DFT results

MACE-MPA-0+D3(BJ) (machine-learned potential) gives HgZn₃S₄ in P4̄3m a formation energy of -0.69 eV per atom.
r2SCAN+U+rVV10 gives CuNi₃O₄ in P4₁22 a shear modulus of 83 GPa and a Young's modulus of 220 GPa.
DFT-r2SCAN predicts that RbSmO₂ in R3̄m (at 300 K) has a frequency below which heat is carried in 100 nm grains (50%) of 91 cm-1 and a frequency below which heat is carried in 100 nm grains (90%) of 178 cm-1.
r2SCAN+rVV10 gives C₆H₁₆Br₄Cu₂N₂ in P2₁/c an elastic constant (C44) of 8.6 GPa, an elastic constant (C55) of 7.4 GPa, an elastic constant (C66) of 10.9 GPa, an elastic constant (C15) of -5.5 GPa, an elastic constant (C25) of -1.0 GPa and an elastic constant (C35) of 8.3 GPa.
optB86b-vdW gives Cd₃Zn₂Te₄Se in Cm (at 6 GPa) a theoretical band gap of 0.85 eV.
DFT-r2SCAN predicts that an osmium atom occupying a magnesium site in a-Mg₁₄.₂₉Al₂₈.₅₇O₅₇.₁₄ (mean over sites) (remark: the same calculation in HSE06 failed its lab check; a learned potential made the glass) has a transition level above valence band (+3/+2) of 0.29 eV, a transition level above valence band (+2/+1) of 1.33 eV, a transition level above valence band (+1/0) of 2.45 eV and a transition level above valence band (0/-1) of 3.46 eV.
DFT-HSE06 predicts that ScPt5S in P4/mmm has a formation energy of -0.71 eV per atom.
a dielectric-dependent hybrid+SOC predicts that PbZrO3/LaSc0.25Y0.75O3 on BaSnO3(001) (remark: this method failed a lab check: barrier for electrons) has an electron barrier from the first layer into the second of 2.39 eV.
DFT-r2SCAN predicts that Na₂SrThF₈ in I4̄m2 has an electron mass (in the ab plane) of 2.1 m_e and an electron mass (along c) of 2.7 m_e.
DFT-r2SCAN predicts that IrAlSi₆ in R3̄m has a net magnetic moment of 0.00 μB per atom.
DFT-r2SCAN predicts that In₂Al₃As₄Sb in Imm2 has a theoretical band gap of 0.94 eV.
r2SCAN+U+rVV10 predicts that NaHg2MnCl8 in P-1 has an electron mass (along [110]) of 1.4 m_e, an electron mass (at 9° from the normal to the ab plane) of 8.8 m_e and an electron mass (at 9° from [1−10]) of 19 m_e.
r2SCAN+rVV10 shifted to the HSE06 gap gives RbBa₂USe₅ in Immm a refractive index at long wavelengths of 2.38, an electronic permittivity of 5.66, a refractive index at 589 nm of 2.84, a birefringence at long wavelengths of 0.116, a birefringence at 589 nm of 0.056 and an onset of direct absorption at 1 per μm of 1.72 eV.
DFT-r2SCAN predicts that GdYBiO2 in I4mm has a volume of 20.5 Å³ per atom.
DFT-r2SCAN gives PaMnH₆ in R3̄m an energy above hull of 0.0 meV/atom, a cohesive energy of 3.22 eV/atom, a density of 8.65 g/cm³ and a formation energy with spin-orbit coupling of -0.269 eV/atom.
revTPSS predicts that ScNi₂Cd in Fm3̄m (on the lattice of ScPd2Cd) has a net magnetic moment of 0.00 μB per atom.
HISS predicts that Na2Nb2Se3S in P3m1 (remark: doubtful) has a mean electron effective mass of 0.53 electron masses.
DFT-HSE06 predicts that Rb2HgMnBr6 in C2/m has a sizes of the largest moments within atomic spheres (Mn) of 4.52 μB.
DFT-HSE06 predicts that NaBiPaS₄ in Imma has a theoretical least direct gap of 2.19 eV.
DFT-PBEsol predicts that V₂SiN₂S₂ in P6̄m2 has a theoretical band gap of 0.00 eV.
DFT-r2SCAN gives CaFe₃Ge₂ in P6₃/mmc a formation energy of -0.25 eV per atom.
When LaH2 (Fm-3m) is measured, the formation enthalpy is -49.6 kcal/mol, or -0.717 eV/atom (from dissociation pressures). rev-vdW-DF2 gives fluorite-type lanthanum dihydride a formation energy of -0.67 eV per atom.
PET-OMat-S (machine-learned potential) gives GaAlAsSb in Pmm2 (at 4.5 GPa) a volume of 25.0 Å³ per atom.
Experiment gives Mo2N (phase not stated) a work function of 5.33 eV. DFT-r2SCAN predicts that the (101̄3) surface plane of dimolybdenum nitride in P6₃/mmc has a work function of 4.25 eV.
DFT-r2SCAN predicts that gadolinium sulfofluoride in P4/nmm (remark: without LO-TO splitting) has a highest zone-center phonon frequency of 361 cm⁻¹.
DFT (LDA) gives cubic antiperovskite Mg₃NAs (at 10 GPa) a volume of 13.2 Å³ per atom.
DFT-r2SCAN predicts that Li₂Ce₂Ge₃ in Cmcm has a largest spin moment within a sphere of 0.99 μB.
DFT-r2SCAN gives Mo₃Ga₈ in C2/m a permittivity at 633 nm (ε1) of 24 and a permittivity at 633 nm (ε2) of 19.
HSE06+D3(BJ) predicts that C₁₅H₂₆O₃S in P1 has a theoretical band gap of 5.74 eV.
DFT-r2SCAN gives MgRh2P2 in I4/mmm an interband ε2 (3 eV) of 9.1 and an interband ε2 (5 eV) of 9.4.
r2SCAN+U gives PuO(PO₄) in Pnma a sizes of spin moments (with spin-orbit coupling, Pu) of 2.51 μB.
DFT-r2SCAN predicts that LaPdPtIn in P6₃mc (remark: metallic, and in good metals electrons carry most of the heat) has a bulk over shear modulus of 2.92, a longitudinal sound speed of 3.71 km/s, a transverse sound speed of 1.80 km/s, a mean sound speed of 2.02 km/s, a Debye temperature of 214 K and a minimum lattice thermal conductivity of 0.52 W/(m K).